DFT results

crystal	symmetry	method	density of states N(E) averaged over approximately E<sub>F</sub> ± 0.4 eV [states/eV per atom]
rhombohedral Sn4 Ti6 Zr1	R-3m	r²SCAN	0.988